Calculated properties

HSEsol run on BiCuOSe (P4/nmm) finished: Debye temp. = 280 K [experimental value: Debye temperature = 243 K (from elastic constants)]